Compound & Symmetry & Functional & Theoretical band gap E$_{g}$ [eV] \\
\hline
ordered W$_{0.75}$Mo$_{0.25}$Te$_{2}$ & No. 187 & r2SCAN+rVV10 & 0.92 \\